Simulation summary

DFT (PBEsol) gives SmThN2Br (P3m1) (temperature: 300) a κL in the highest-conductivity direction (BTE, PBEsol, 300 K) of 10.19 W/mK, a κl,avg (300 K, isotopically pure, BTE, PBEsol) of 7.61 W/mK, a PBEsol-BTE ratio of four-phonon to total scattering for heat-transporting modes at T = 300 K of 12 % and a thermal-conductivity-weighted median phonon mean free path Λ50 at 300 K (Boltzmann transport, PBEsol) of 34.6 nm.